Calculations on a neutral lithium interstitial defect in trigonal NaK₃P₂O₆F₂ (space group P3̄m1) (calculated in a cell of 28 atoms) with r²SCAN yield a maximum change in position of a host atom of 1.349 Å.
Calculations on a neutral tantalum vacancy (site 3 of 3) in tetragonal MoTa₃ (space group I4/mmm) (calculated in a cell of 32 atoms) with r²SCAN yield a maximum change in position of a host atom of 0.062 Å.
Calculations on a neutral magnesium interstitial in triclinic SnPb₂MgS₄ (space group P1̄) (calculated in a cell of 32 atoms) with r²SCAN yield a maximum change in position of a host atom of 0.813 Å.
Calculations on a neutral krypton interstitial defect in tetragonal Zr₄GeSi (space group P4/mcc) (calculated in a cell of 24 atoms) with r²SCAN yield a maximum change in position of a host atom of 0.515 Å.
With r²SCAN, we obtain for a neutral copper interstitial defect in orthorhombic Ge₃Si (space group Cmcm) (calculated in a cell of 32 atoms) a maximum change in position of a host atom of 0.063 Å.
With r²SCAN, we obtain for a neutral C interstitial in HfZr3 (space group Pmm2) (32-atom cell) a maximum change in position of a host atom of 0.047 Å.
Calculations on a neutral N interstitial in MgRh2Ni (space group I-4m2) (32-atom cell) with r²SCAN yield a maximum change in position of a host atom of 0.158 Å.